compound	space group	functional	color coordinate L*	CIELAB a* (+ red, − green)	colour coordinate b*	C* (CIELAB color)
LaZrNi2	P4/mmm	r²SCAN	76	1	1	1
Y2Pd6P	Fm-3m	r²SCAN	71	-8	-10	13